| Crystal | Symmetry | Method | Computed E_onset − E_g [eV] | Direct absorption onset at α = 10 μm⁻¹ [eV] | Direct-transition absorption coefficient α(589 nm) [per μm] | η_max of an ideal 0.5 μm thick solar cell (direct transitions only) [%] |
|---|---|---|---|---|---|---|
| Y4Te3Se4 | C2/m, no. 12 | r2SCAN+rVV10 shifted to the HSE06 gap | 0.18 | 2.75 | 0.00 | 16.0 |
| AgGaGeS4 | P1 | r2SCAN shifted to the HSE06 gap | 0.26 | 3.87 | 0.00 | 5.5 |
| Na3Mg2FeO6 | C2/m, no. 12 | r2SCAN+U shifted to the HSE06 gap | 0.40 | 2.84 | 0.00 | 6.0 |
| Ca9Fe2N8 | C2/m, no. 12 | r2SCAN shifted to the HSE06 gap | 0.09 | 0.61 | 10 | 4.4 |
| Tl2H2Te | R-3m, no. 166 | r2SCAN shifted to the HSE06 gap + spin-orbit coupling | 0.99 | 1.58 | 32 | 0.8 |